Computed values

Task: estimate the HSE06 + SOC result for Sr2SnSe3 (Immm).
Answer: intrinsic σ/τ along the a axis at 900 K 4.5e-05 ×10¹⁸ per Ω m s, intrinsic σ/τ along b at 900 K 0.0016 ×10¹⁸ per Ω m s and conductivity-to-relaxation-time ratio (undoped, c direction, 900 K) 1.4e-05 ×10¹⁸ per Ω m s

Task: estimate the r²SCAN+rVV10 result for SnLu2O4 (R-3).
Answer: volume 16 Å³ per atom

Task: estimate the r²SCAN+rVV10 result for In2TeSe4 (I4/m) (at T = 600 K).
Answer: 50% thermal conductivity accumulation frequency at 100 nm grain size 36 cm-1 and 90% thermal conductivity accumulation frequency at 100 nm grain size 92 cm-1

Q: What does r²SCAN give for V4SiSe4S4 (F-43m)?
A: The net spin moment is 0.0 μB/atom.

Q: What does r²SCAN+rVV10 give for a Ti3AlC2 (0001)/Sb2Te3 (0001) junction?
A: The minimum atom–atom distance between film and substrate is 2.62 Å and the interface dipole is 0.47 eV.

Q: What does PBEsol give for La2SbSe (P4/mmm)?
A: The resistivity ρ at 300 K is 25 μΩ·cm.

Task: estimate the r²SCAN with HSE06 band edges result for a vacancy on the Be sublattice (VBe) in BeAg2SiS4 (I-4) (at the defect's most favorable μ limit) (remark: further charges may be stable).
Answer: formation energy with the Fermi level at midgap -0.04 eV

Task: estimate the r²SCAN result for CdZn2O3 (Cc) (at 300 K).
Answer: median phonon MFP for thermal transport 57 nm, median group velocity of heat-carrying phonons 2.4 km s⁻¹ and median phonon lifetime (heat-carrying modes) 24 ps

Task: estimate the r²SCAN result for Rb2LiNp3O12 (R-3m).
Answer: rubidium electric field gradient (Vzz) 0.80 ×10²¹ V/m², rubidium electric field gradient (EFG) asymmetry parameter 0.00, size of the Rb NMR quadrupolar coupling CQ 2.58 MHz, max. NQR freq. (Rb) 1.29 MHz, lithium electric field gradient (Vzz) 0.034 ×10²¹ V/m² and lithium electric field gradient (EFG) asymmetry parameter 0.00

Q: What does r²SCAN give for TaCuF6 (I4/m)?
A: The volume is 16 Å³ per atom.

Q: What does LDA give for V3MgN (Pm-3m) (in the MgTi3N lattice)?
A: The net spin moment is 0.0 μB/atom.

Q: What does r²SCAN with HSE06 band edges give for Nd vacancy in NaNdTiO4 (P4/nmm) (in the growth that favours it most) (remark: The perfect crystal gains by a distortion that a defect or a carrier set off in another calculation, so it is probably unstable at 0 K, and these numbers are for the undistorted form)?
A: The formation energy with the Fermi level at midgap is 2.77 eV.